## In2Al3As2Sb3 (R3m)
PBEsol results
atomic volume: 28.7 Å³/atom

## Lu2S2Te (P-3m1)
r2SCAN results
calculated direct band gap: 2.570 eV

## Cu2HgSiSe3S (Cm), V_Si, at the defect's most favorable μ limit
r2SCAN with HSE06 band edges results
charge-state +2 formation energy (EF at the VB maximum): 2.15 eV
charge-state -2 formation energy (EF at the VB maximum): 4.54 eV

## Hf2N2S (Immm), interstitial H
r2SCAN with HSE06 band edges results
trap level Et − Ev (-/+): 2.02 eV
trap depth Ec − Et (-/+): 1.18 eV

## TlYSe2 (P-3m1)
HSE06+D3 results
calculated energy band gap: 0.73 eV

## SrY2S4 (Pnma), Cl on S's site, site 4c at 0.48 0.25 0.28
r2SCAN with HSE06 band edges results
trap level Et − Ev (0/+): 2.73 eV
trap depth Ec − Et (0/+): 0.03 eV

## wurtzite InP (P6_3mc)
r2SCAN results
G_VRH: 34.24 GPa
Hill-averaged Young's modulus: 87.91 GPa
c11: 117.0 GPa
c12: 48.70 GPa
c13: 35.49 GPa
c33: 136.1 GPa
experiment: InP (F-43m): shear modulus = 34 GPa, Young's modulus = 86 GPa

## Pd4Au2Al (P1)
r2SCAN results
ρ × λ (worst axis): 17.6 ×10⁻¹⁶ Ω m²

## Ni2VP3 (Pmc2_1)
PBEsol+DMFT results
maximum dynamically screened moment of a d shell in the paramagnetic state: 0.131 Bohr magnetons
largest instantaneous d-electron local moment: 1.802 Bohr magnetons
m*/m_band: 1.176

## (0001) SrNi3Ge2 surface (P6_3/mmc), half a layer of Sr termination above Ge
r2SCAN results
outward shift δz of outer Sr atoms with respect to mid-slab: -0.25 Å

## CaP3O9 (C222_1)
r2SCAN results
bulk-to-shear modulus ratio: 2.09
longitudinal acoustic velocity: 5.67 km/s
transverse speed of sound: 3.06 km/s
average elastic wave velocity vm: 3.42 km/s
θ_Debye: 429 K
minimum phonon thermal conductivity: 1.2 W m⁻¹ K⁻¹

## Sc2ZrIn (I4/mmm)
HSE06 results
calculated energy band gap: 0.00 eV

## Li3NbO4 (I4/mmm), at 1.5 GPa
r2SCAN results
unit-cell parameter a: 4.097 Å
c-axis length: 8.372 Å
crystal density: 4.200 g/cm3
mean distance to the closest neighbouring atom: 1.998 Å
shortest Nb nearest-neighbour distance: 1.909 Å
largest Nb–ligand distance in the first coordination shell: 2.048 Å

## VRhPdCu (P4mm)
r2SCAN results
Vzz(Pd): -3.73 ×10²¹ V/m²
Pd-site field-gradient asymmetry parameter: 0.00
absolute value of the nuclear quadrupole coupling constant of palladium: 59.5 MHz
highest nuclear quadrupole resonance frequency of palladium: 17.9 MHz
Vzz(Cu): 2.44 ×10²¹ V/m²
Cu-site field-gradient asymmetry parameter: 0.00

## tetragonal YNbO4, ε = +1.5% along [001], all other strain components zero
r2SCAN+D3(BJ) results
remark: without LO-TO splitting
top zone-centre optical mode: 803 1/cm
experiment: unstrained YNbO4 (M fergusonite (monoclinic), C2/c): highest zone-centre phonon = 832 cm⁻¹ (Raman-active modes only, Raman spectroscopy)

## Ni6InTe2 (I4mm)
a calculation of the electrons' pair interaction (RPA screening on LDA's bands) results
Fermi-surface-averaged screened Coulomb interaction μ: 0.29

## Sr3AlO4F (I4/mcm), n-type conduction
r2SCAN+SOC results
900 K Seebeck coefficient when doped to 1e+18 carriers per cubic centimeter: -533 uV/K
900 K Seebeck coefficient when doped to 1e+19 carriers per cubic centimeter: -337 uV/K
900 K Seebeck coefficient when doped to 1e+20 carriers per cubic centimeter: -161 uV/K
900 K Seebeck coefficient when doped to 1e+21 carriers per cubic centimeter: -77 uV/K

## LaY4Au5 (P4/mmm)
r2SCAN+SOC results
electronic density of states near the Fermi level (within about 0.2 eV): 0.575 states/eV per atom

## BaSmCuO2(BO3) (P4bm)
r2SCAN+U results
minimum boron–oxygen bond distance d_min: 1.38 Å
minimum copper–oxygen bond distance d_min: 1.93 Å
minimum samarium–oxygen bond distance d_min: 2.45 Å
minimum barium–oxygen bond distance d_min: 2.78 Å

## Ba3Pd4Bi2As2 (P-3m1)
r2SCAN+rVV10 results
ρ × λ (worst axis): 648 ×10⁻¹⁶ Ω m²

## La4Pt2Au3 (P-3m1)
r2SCAN results
atomic volume: 24.7 Å³/atom

## Li2NiTiO4 (P2/m)
r2SCAN+U results
compression modulus: 131 GPa

## Cd2SeS (P3m1)
r2SCAN+rVV10 results
percent change in lattice parameter a per 1% change in volume: 0.35
percent change in lattice parameter c per 1% change in volume: 0.31

## Cs2NaMn(CN)6 (P2_1/c)
r2SCAN results
number of electrons in occupied 5p states per Cs atom: 6.0
occupied Cs 5p band center relative to the valence band maximum: -7.84 eV
number of electrons in occupied 3d states per Mn atom: 5.5
occupied Mn 3d band center relative to the valence band maximum: -3.11 eV
number of electrons in occupied 2p states per C atom: 2.5
occupied C 2p band center relative to the valence band maximum: -4.20 eV

## L12 FeNi3 (Pm-3m)
r2SCAN results
elastic constant C11: 296 GPa
elastic constant C12: 167 GPa
elastic constant C44: 146 GPa
experiment: C11 = 246 GPa (298 K), C12 = 148 GPa (298 K), C44 = 124 GPa (298 K)

## KBeInF4 (P2_1/m)
r2SCAN+rVV10 results
mean net atomic charge of K from Bader analysis: 0.90 e
mean net atomic charge of Be from Bader analysis: 1.78 e
mean net atomic charge of In from Bader analysis: 0.87 e
mean net atomic charge of F from Bader analysis: -0.89 e

## Na3Pu4O12 (P-1)
HSE06 results
calculated energy band gap: 2.16 eV

## RbHg2TcBr8 (P-1)
r2SCAN+rVV10 results
effective mass of electrons: 4.30 mₑ

## Y2Ir4Ga3Ge (P-4m2)
r2SCAN results
number of electrons in occupied 4p states per Ga atom: 2.2
EF-referenced center of mass of the occupied Ga 4p partial DOS: -3.60 eV
number of electrons in occupied 4s states per Ge atom: 1.3
EF-referenced center of mass of the occupied Ge 4s partial DOS: -9.51 eV
number of electrons in occupied 4p states per Ge atom: 2.7
EF-referenced center of mass of the occupied Ge 4p partial DOS: -4.22 eV

## (11-20) Mg2LaZn2Sn2 surface (R-3m), 4.7 Å thick film
PBEsol results
surface energy σ: 0.74 J m⁻²

## BaMgInGe2 (I-4m2)
r2SCAN results
compression modulus: 48 GPa

## La2Au2Ga3 (C2/m)
r2SCAN results
number of electrons in occupied 4s states per Ga atom: 1.1
EF-referenced center of mass of the occupied Ga 4s partial DOS: -6.41 eV
number of electrons in occupied 4p states per Ga atom: 2.2
EF-referenced center of mass of the occupied Ga 4p partial DOS: -2.85 eV